Compound & Space group & Case & Functional & Result \\
\hline
Sc$_{5}$Ge$_{4}$ & Pnma & (100) surface plane, Ge termination above 2 Sc and 2 Sc & r2SCAN & outward relaxation of surface Ge atoms relative to the slab center -0.08 Å \\
V$_{6}$C$_{2}$N & P$\bar{3}$1m & (10$\bar{1}$1) surface plane, V termination above V and C & r2SCAN & outward relaxation of surface V atoms relative to the slab center -0.18 Å \\
Zr$_{3}$Pd$_{4}$Bi$_{2}$Sb$_{2}$ & I$\bar{4}$2m & (100) surface plane, 2 Pd termination above Zr$_{3}$Bi$_{2}$Sb$_{2}$ & r2SCAN & outward relaxation of surface Pd atoms relative to the slab center -0.23 Å \\
Cu2SiSe3 & Cmc21 & (010) surface, ending in Cu2SiSe3 over Cu2SiSe3 & r2SCAN & outward relaxation of surface Se atoms relative to the slab center 0.10 Å; outward relaxation of surface Si atoms relative to the slab center -0.96 Å; outward relaxation of surface Cu atoms relative to the slab center -0.73 Å \\
CsTh$_{2}$(PO$_{4}$)$_{3}$ & C2/c & (110) surface plane, O (out of PO) termination above 2 O, Cs, P (out of PO) and O & r2SCAN & outward relaxation of surface O atoms relative to the slab center -0.04 Å \\
NbCoAs & Pnma & (001) surface, ending in Nb over As & r2SCAN & outward relaxation of surface Nb atoms relative to the slab center -0.18 Å \\
KLaFe(CN)$_{6}$ & P$\bar{3}$1c & (10$\bar{1}$1) surface plane, a half layer of FeN$_{2}$ termination above K & r2SCAN & outward relaxation of surface Fe atoms relative to the slab center -0.44 Å; outward relaxation of surface N atoms relative to the slab center -0.91 Å \\
K$_{2}$NaMoF$_{6}$ & Fm$\bar{3}$m & (210) surface plane, a half layer of K$_{2}$F$_{2}$ termination above NaMoF$_{4}$ & r2SCAN+U & outward relaxation of surface F atoms relative to the slab center -0.46 Å; outward relaxation of surface K atoms relative to the slab center -0.34 Å \\
HfZr$_{3}$Ru$_{4}$ & R$\bar{3}$m & (10$\bar{1}$1) surface plane, a half layer of Zr termination above Ru, Zr, Ru and Hf & r2SCAN & outward relaxation of surface Zr atoms relative to the slab center -0.19 Å \\
Nb$_{2}$RhAl$_{3}$ & P6$_{3}$/mmc & (10$\bar{1}$1) surface plane, a half layer of Rh termination above 2 Al & r2SCAN & outward relaxation of surface Rh atoms relative to the slab center -0.37 Å \\
Ba$_{2}$InAlSe$_{5}$ & Cmc2$_{1}$ & (100) surface plane, Ba$_{2}$InAlSe$_{5}$ termination above Ba$_{2}$InAlSe$_{5}$ & r2SCAN+rVV10 & outward relaxation of surface In atoms relative to the slab center -0.61 Å; outward relaxation of surface Al atoms relative to the slab center -0.58 Å \\
Ba$_{3}$AlO & Pm$\bar{3}$m & (100) surface plane, a half layer of Ba$_{2}$O termination above BaAl & r2SCAN+rVV10 & outward relaxation of surface O atoms relative to the slab center -0.19 Å \\
BaVN2 & Cmce & (021) surface, ending in VN2 over BaV & r2SCAN & outward relaxation of surface V atoms relative to the slab center -0.20 Å; outward relaxation of surface N atoms relative to the slab center -0.49 Å \\
Fe$_2$Si$_2$U & I4/mmm & (103)-oriented surface, terminated by Fe over Si & r2SCAN & outward relaxation of surface Fe atoms relative to the slab center -0.52 Å \\
Ti$_{6}$In$_{2}$N & P$\bar{3}$m1 & (10$\bar{1}$1) surface plane, 2 Ti termination above In & r2SCAN & outward relaxation of surface Ti atoms relative to the slab center -0.14 Å \\
ZnSnBi$_{2}$ & I$\bar{4}$2d & (001) surface plane, a half layer of Bi termination above ZnSn & r2SCAN+rVV10 & outward relaxation of surface Bi atoms relative to the slab center 0.12 Å \\
Mn$_{4}$Co$_{5}$Ga & P4/mmm & (101) surface plane, MnCo termination above MnCo and CoGa & r2SCAN & outward relaxation of surface Co atoms relative to the slab center 0.01 Å; outward relaxation of surface Mn atoms relative to the slab center 0.04 Å \\
La2SnO2S3 & Pnma & (001) surface, ending in half a plane of La4S6 over Sn & r2SCAN & outward relaxation of surface La atoms relative to the slab center -0.38 Å \\
Mg2Pd3Sn & P-3m1 & (0001) surface, ending in half a plane of Sn over Pd & r2SCAN & outward relaxation of surface Sn atoms relative to the slab center -0.13 Å \\
SrNiIn$_{4}$ & Cmcm & (010) surface plane, a half layer of In termination above In & r2SCAN & outward relaxation of surface In atoms relative to the slab center -0.24 Å \\
monticellite (CaMgSiO$_{4}$) & - & (100) surface plane, Ca termination above 2 O & r2SCAN & outward relaxation of surface Ca atoms relative to the slab center -0.34 Å \\
Pt$_{3}$B$_{2}$ & R$\bar{3}$c & (01$\bar{1}$2) surface plane, Pt termination above B & r2SCAN & outward relaxation of surface Pt atoms relative to the slab center -0.13 Å \\
Zr$_{5}$ZnSb$_{3}$ & P6$_{3}$/mcm & (10$\bar{1}$1) surface plane, a half layer of Zn termination above Zr & r2SCAN & outward relaxation of surface Zn atoms relative to the slab center 0.02 Å \\
Sr3Ag2 & R-3 & (01-12) surface, ending in half a plane of Sr over Sr and Ag & r2SCAN & outward relaxation of surface Sr atoms relative to the slab center 0.06 Å \\